DFT results

Calculations on holes in trigonal Ba3Te2Se [P-3m1] with HSE06+SOC yield a Seebeck coefficient at 900 K (doping 1e+18 per cm³) of 636 μV/K, a Seebeck coefficient at 900 K (doping 1e+19 per cm³) of 439 μV/K, a Seebeck coefficient at 900 K (doping 1e+20 per cm³) of 251 μV/K and a Seebeck coefficient at 900 K (doping 1e+21 per cm³) of 110 μV/K.
With HSE06+SOC, we obtain for holes in monoclinic Sr2CaIn2As4 [C2/m] a Seebeck coefficient at 900 K (doping 1e+18 per cm³) of 126 μV/K, a Seebeck coefficient at 900 K (doping 1e+19 per cm³) of 421 μV/K, a Seebeck coefficient at 900 K (doping 1e+20 per cm³) of 246 μV/K and a Seebeck coefficient at 900 K (doping 1e+21 per cm³) of 96 μV/K.
With r2SCAN+SOC, we obtain for holes in hexagonal LuAl3C3 [P63/mmc] (remark: The undoped crystal's own electrons and holes change the coefficient by 10 μV/K or more up to 10¹⁹ per cm³ at 600 K and up to 10²⁰ at 900 K, and the second set's often at heavier doping and lower temperature too. Those values, of which some even have their sign reversed, hang on the gap, and on giving electrons and holes the same relaxation time. r2SCAN usually makes a gap too narrow. HSE06 gives these bands a gap of 0.70 eV) a Seebeck coefficient at 900 K (doping 1e+18 per cm³) of -82 μV/K, a Seebeck coefficient at 900 K (doping 1e+20 per cm³) of 173 μV/K and a Seebeck coefficient at 900 K (doping 1e+21 per cm³) of 90 μV/K.
Calculations on mobile electrons in tetragonal Rb2HgO2 [I4/mmm] with r2SCAN+SOC yield a Seebeck coefficient at 900 K (doping 1e+18 per cm³) of -764 μV/K, a Seebeck coefficient at 900 K (doping 1e+19 per cm³) of -566 μV/K, a Seebeck coefficient at 900 K (doping 1e+20 per cm³) of -368 μV/K and a Seebeck coefficient at 900 K (doping 1e+21 per cm³) of -177 μV/K.
Calculations on electrons in Cs2ZrO3 [Cmcm] with HSE06+SOC yield a Seebeck coefficient at 900 K (doping 1e+18 per cm³) of -677 μV/K, a Seebeck coefficient at 900 K (doping 1e+19 per cm³) of -479 μV/K, a Seebeck coefficient at 900 K (doping 1e+20 per cm³) of -284 μV/K and a Seebeck coefficient at 900 K (doping 1e+21 per cm³) of -106 μV/K.
Calculations on mobile electrons in monoclinic Bi14Mo5O36 [C2] with r2SCAN+SOC (remark: The electrons are so heavy that they may hop rather than move in bands, which the calculation assumes) yield a Seebeck coefficient at 900 K (doping 1e+18 per cm³) of -741 μV/K, a Seebeck coefficient at 900 K (doping 1e+19 per cm³) of -542 μV/K, a Seebeck coefficient at 900 K (doping 1e+20 per cm³) of -344 μV/K and a Seebeck coefficient at 900 K (doping 1e+21 per cm³) of -143 μV/K.
Calculations on electrons in CaMg2ZnF8 [Cmmm] with r2SCAN+SOC yield a Seebeck coefficient at 900 K (doping 1e+18 per cm³) of -562 μV/K, a Seebeck coefficient at 900 K (doping 1e+19 per cm³) of -365 μV/K and a Seebeck coefficient at 900 K (doping 1e+20 per cm³) of -178 μV/K.
Calculations on holes in triclinic C11H9CuIN3O [P-1] with HSE06+SOC (remark: The holes are so heavy that they may hop rather than move in bands, which the calculation assumes) yield a Seebeck coefficient at 900 K (doping 1e+18 per cm³) of 788 μV/K, a Seebeck coefficient at 900 K (doping 1e+19 per cm³) of 589 μV/K and a Seebeck coefficient at 900 K (doping 1e+20 per cm³) of 391 μV/K.
Calculations on electrons in Zr3Al4C6 [R-3m] with r2SCAN+SOC (remark: The undoped crystal's own electrons and holes change the coefficient by 10 μV/K or more up to 10²¹ per cm³ at 300 K, up to 10²¹ at 600 K and up to 10²¹ at 900 K, and the second set's often at heavier doping and lower temperature too. Those values, of which some even have their sign reversed, hang on the overlap, and on giving electrons and holes the same relaxation time. r2SCAN can close a real gap. HSE06 gives these bands no gap) yield a Seebeck coefficient at 900 K (doping 1e+18 per cm³) of 4 μV/K, a Seebeck coefficient at 900 K (doping 1e+19 per cm³) of 4 μV/K and a Seebeck coefficient at 900 K (doping 1e+21 per cm³) of 0 μV/K.
With r2SCAN+SOC, we obtain for holes in rhombohedral gallium(III) sulfide [R-3m] (remark: The undoped crystal's own electrons and holes change the coefficient by 10 μV/K or more up to 10¹⁹ per cm³ at 600 K and up to 10²⁰ at 900 K, and the second set's often at heavier doping and lower temperature too. Those values, of which some even have their sign reversed, hang on the gap, and on giving electrons and holes the same relaxation time. r2SCAN usually makes a gap too narrow) a Seebeck coefficient at 900 K (doping 1e+18 per cm³) of -157 μV/K, a Seebeck coefficient at 900 K (doping 1e+20 per cm³) of 371 μV/K and a Seebeck coefficient at 900 K (doping 1e+21 per cm³) of 214 μV/K.
Calculations on holes in tetragonal Th2N2Te [I4/mmm] with HSE06+SOC yield a Seebeck coefficient at 900 K (doping 1e+18 per cm³) of 586 μV/K, a Seebeck coefficient at 900 K (doping 1e+19 per cm³) of 392 μV/K, a Seebeck coefficient at 900 K (doping 1e+20 per cm³) of 222 μV/K and a Seebeck coefficient at 900 K (doping 1e+21 per cm³) of 105 μV/K.
Calculations on holes in orthorhombic Ba2OI2 [Ibam] with HSE06+SOC yield a Seebeck coefficient at 900 K (doping 1e+18 per cm³) of 721 μV/K, a Seebeck coefficient at 900 K (doping 1e+19 per cm³) of 523 μV/K, a Seebeck coefficient at 900 K (doping 1e+20 per cm³) of 329 μV/K and a Seebeck coefficient at 900 K (doping 1e+21 per cm³) of 157 μV/K.
With HSE06+SOC, we obtain for mobile electrons in monoclinic Ag3GeF7 [Cm] a Seebeck coefficient at 900 K (doping 1e+18 per cm³) of -566 μV/K, a Seebeck coefficient at 900 K (doping 1e+19 per cm³) of -368 μV/K and a Seebeck coefficient at 900 K (doping 1e+20 per cm³) of -182 μV/K.
With r2SCAN+SOC, we obtain for mobile electrons in triclinic TeSe3O [P1] (remark: The undoped crystal's own electrons and holes change the coefficient by 10 μV/K or more up to 10¹⁸ per cm³ at 900 K, and the second set's often at heavier doping and lower temperature too. Those values hang on the gap, and on giving electrons and holes the same relaxation time. r2SCAN usually makes a gap too narrow. HSE06 gives these bands a gap of 1.70 eV) a Seebeck coefficient at 900 K (doping 1e+18 per cm³) of -694 μV/K, a Seebeck coefficient at 900 K (doping 1e+19 per cm³) of -537 μV/K, a Seebeck coefficient at 900 K (doping 1e+20 per cm³) of -340 μV/K and a Seebeck coefficient at 900 K (doping 1e+21 per cm³) of -148 μV/K.
With HSE06+SOC, we obtain for holes in orthorhombic ScIrSi [Pnma] a Seebeck coefficient at 900 K (doping 1e+18 per cm³) of 2 μV/K, a Seebeck coefficient at 900 K (doping 1e+19 per cm³) of 3 μV/K, a Seebeck coefficient at 900 K (doping 1e+20 per cm³) of 10 μV/K and a Seebeck coefficient at 900 K (doping 1e+21 per cm³) of 50 μV/K.
With r2SCAN+SOC, we obtain for holes in triclinic Ba3Te4O11 [P-1] (remark: The holes are so heavy that they may hop rather than move in bands, which the calculation assumes) a Seebeck coefficient at 900 K (doping 1e+18 per cm³) of 770 μV/K, a Seebeck coefficient at 900 K (doping 1e+19 per cm³) of 572 μV/K, a Seebeck coefficient at 900 K (doping 1e+20 per cm³) of 373 μV/K and a Seebeck coefficient at 900 K (doping 1e+21 per cm³) of 168 μV/K.